Computed values

Crystal	Space group	Method	Result
Nb5Pd4P4	I4/m, #87	r2SCAN+rVV10	volume of the unit cell (26 atoms) 387.1 Å³
Mo6Ga2Ge7	R-3, #148	r²SCAN	cell volume V (hexagonal axes) 768.6 Å³; number of formula units Z 3
Mg4SiGe3N8	P1	PET-MAD-S 1.6 (machine-learned potential)	volume of the conventional unit cell 183.4 Å³; number of formula units Z 1
MgSnSb	Cm, #8	r2SCAN+rVV10	conventional cell volume (12 atoms) 382.9 Å³
Sr2In2Se5	Ima2	GGA-PBEsol	unit cell volume (Z = 4) 1048 Å³
SrZnO2	R-3m, #166	r²SCAN	volume of the unit cell (hexagonal axes) 156.0 Å³; number of atoms in the cell 12; volume per atom 13.00 Å³
Pb2ZrSnO6	Amm2, #38	SevenNet-l3i5 (machine-learned potential)	volume of the conventional unit cell (Z = 2) 294.2 Å³; volume per atom 14.71 Å³
Hf5Zr2N2	C2/m, #12	r²SCAN	conventional cell volume (Z = 2) 327.1 Å³; volume per atom 18.17 Å³
MoC	P63/mmc	r²SCAN	cell volume 41.96 Å³; number of formula units Z 2; volume per atom 10.49 Å³
HfTa4Fe	C2/m, #12	r²SCAN	volume of the unit cell (12 atoms) 209.9 Å³; volume per atom 17.49 Å³
hexagonal TiB2	-	GGA-PBE	conventional cell volume 25.68 Å³; number of atoms in the cell 3
Ga3AlPAs3	Pmm2	PET-OMAD-S (machine-learned potential)	unit cell volume 176.8 Å³; number of formula units Z 1
Cs2TeSe2S2	C2/m, #12	r2SCAN+rVV10	cell volume 931.8 Å³; number of formula units Z 4
rock-salt LiBr	Fm-3m	GGA-PBEsol	volume of the conventional unit cell (Z = 4) 158.3 Å³
Ta2Nb2CN3	I4/mmm, #139	CHGNet 0.3.0 (machine-learned potential)	unit-cell volume (Z = 2) 178.2 Å³
NdCu2Ge2	I4/mmm, #139	GGA-PBEsol	volume of the unit cell (10 atoms) 169.6 Å³
In4Sb3N	P-43m, #215	TPSS	volume of the conventional unit cell 237.6 Å³; number of atoms in the cell 8
Ba2Sc2O5	P4/mmm, #123	GGA-PBEsol	cell volume V 138.0 Å³; number of atoms in the cell 9; volume per atom 15.33 Å³
MgRuZn	Imma, #74	r²SCAN	cell volume V 188.2 Å³; number of atoms in the cell 12
MgGeP2	P-4m2, #115	GGA-PBEsol	volume of the conventional unit cell 87.30 Å³; number of formula units Z 1; volume per atom 21.82 Å³
DyCr6Ge6	P6/mmm	GGA-PBE	unit cell volume 187.7 Å³; number of atoms in the cell 13
InAl4N2Sb3	R3m, #160	HSEsol	unit-cell volume (hexagonal axes) 642.6 Å³; number of atoms in the cell 30; volume per atom 21.42 Å³
MgRh3In2	P-3m1	GGA-PBEsol	cell volume 94.02 Å³; number of formula units Z 1; volume per atom 15.67 Å³
Mg7S3Te4	R3m, #160	GGA-PBEsol	unit cell volume (hexagonal axes) 1191 Å³; number of atoms in the cell 42